Computed values

* LiCaMg₃N₃ (space group R3m): DFT-HSE06 calculated least direct gap 3.28 eV